{"compound": "GaAl7N4P4", "space_group": "R3m, no. 160", "method": "PET-OMAD-S (machine-learned potential)", "cell volume V (hexagonal axes) [Å³]": 718.2, "number of formula units Z": 3}
{"compound": "Y4PAsBi2", "space_group": "P2/m", "method": "DFT-PBEsol", "cell volume V [Å³]": 210.5, "number of formula units Z": 1}
{"compound": "V3OF11", "space_group": "P21, no. 4", "method": "r²SCAN+U+rVV10", "cell volume V [Å³]": 365.7, "number of formula units Z": 2}
{"compound": "MgLi2SiSe4", "space_group": "I-42m, no. 121", "method": "DFT (LDA)", "cell volume V [Å³]": 361.1, "number of atoms in the cell": 16}
{"compound": "Ti-Cu-Ag compound Ti2CuAg3", "space_group": "P-6m2, no. 187", "method": "DFT-PBEsol", "cell volume V [Å³]": 93.44, "number of atoms in the cell": 6}
{"compound": "Nb-Ta compound NbTa2", "space_group": "P-3m1, no. 164", "method": "DFT-PBEsol", "cell volume V (Z = 1) [Å³]": 52.88}
{"compound": "Mg-Lu-Cu compound MgLuCu2", "space_group": "P4/mmm, no. 123", "method": "DFT-r2SCAN", "cell volume V (4 atoms) [Å³]": 69.13}
{"compound": "Yb2NiCu", "space_group": "Amm2", "method": "DFT-r2SCAN", "cell volume V [Å³]": 163.8, "number of atoms in the cell": 8}